HSE06 hybrid DFT run on orthorhombic N2NiPb2 in No. 69 finished: volume = 18 Å³ per atom
r2SCAN with HSE06 band edges run on tetragonal CaGeLi2O4 in No. 121, substitutional Na on the Ca site (remark: further charges may be stable) finished: emission width at 300 K (electron capture at charge 0) = 0.70 eV
r2SCAN+rVV10 run on Hf0.62Nb0.38O2.19 glass (remark: a learned potential made the glass; this method failed its lab check; its conductivities tend to be low) finished: Allen-Feldman thermal conductivity (100 K) = 0.375 W/(m K), Allen-Feldman thermal conductivity (150 K) = 0.524 W/(m K), Allen-Feldman thermal conductivity (200 K) = 0.638 W/(m K), Allen-Feldman thermal conductivity (250 K) = 0.723 W/(m K), Allen-Feldman thermal conductivity (400 K) = 0.866 W/(m K), Allen-Feldman thermal conductivity (500 K) = 0.912 W/(m K)
r2SCAN meta-GGA run on Y6Ni2Bi in Immm finished: electrons per atom (filled shells, Bi 6p) = 3.8, band centre from the Fermi level (filled shells, Bi 6p) = -3.17 eV
PET-OMat-S (machine-learned potential) run on cubic Fe11Ir4Mn in No. 221, (001)-plane biaxial strain: -1.6% finished: volume = 13 Å³ per atom
r2SCAN meta-GGA run on MgAgAl4 in C2/m finished: states at the Fermi level = 0.32 per eV per atom
r2SCAN meta-GGA run on tetragonal Au2CaGe2 in No. 139 finished: quadrupole coupling size (Ge) = 35.3 MHz, highest NQR line (Ge) = 5.89 MHz
r2SCAN meta-GGA run on orthorhombic Ca3MgZn in No. 63 finished: bulk modulus = 26 GPa